{"compound": "ScCoPdGa", "space_group": "F-43m", "method": "r²SCAN", "nearest neighbours (Co–Ga) [Å]": 2.68, "nearest neighbours (Sc–Co) [Å]": 2.68, "nearest neighbours (Sc–Pd) [Å]": 2.68}
{"compound": "Sc4PtAgAu2", "space_group": "R-3m", "method": "r²SCAN", "nearest neighbours (Sc–Pt) [Å]": 2.80, "nearest neighbours (Sc–Au) [Å]": 2.83, "nearest neighbours (Sc–Ag) [Å]": 2.96}
{"compound": "Ba2Mn(BO3)2", "space_group": "R-3m", "method": "r2SCAN+U", "nearest neighbours (B–O) [Å]": 1.39, "nearest neighbours (Mn–O) [Å]": 2.20, "nearest neighbours (Ba–O) [Å]": 2.76}
{"compound": "TiCu2Zn4", "space_group": "Cmmm", "method": "r²SCAN", "nearest neighbours (Cu–Cu) [Å]": 2.36, "nearest neighbours (Cu–Zn) [Å]": 2.48, "nearest neighbours (Ti–Ti) [Å]": 2.75}
{"compound": "Sr2ScO4", "space_group": "I4/mmm", "method": "r²SCAN", "nearest neighbours (Sc–O) [Å]": 2.04, "nearest neighbours (Sr–O) [Å]": 2.43}
{"compound": "Sr2Ca2In2N", "space_group": "I4_1/amd", "method": "r²SCAN", "nearest neighbours (Ca–N) [Å]": 2.34, "nearest neighbours (Sr–N) [Å]": 2.60, "nearest neighbours (In–In) [Å]": 3.21}
{"compound": "PtInGa4", "space_group": "P21/m", "method": "r²SCAN", "nearest neighbours (Pt–Ga) [Å]": 2.50, "nearest neighbours (Ga–Ga) [Å]": 2.66, "nearest neighbours (Pt–In) [Å]": 2.77}
{"compound": "C9H10N6O9Zn", "space_group": "P-1", "method": "r2SCAN+rVV10", "nearest neighbours (O–H) [Å]": 0.97, "nearest neighbours (C–H) [Å]": 1.08, "nearest neighbours (C–O) [Å]": 1.23, "nearest neighbours (O–N) [Å]": 1.23, "nearest neighbours (N–N) [Å]": 1.30, "nearest neighbours (C–N) [Å]": 1.33}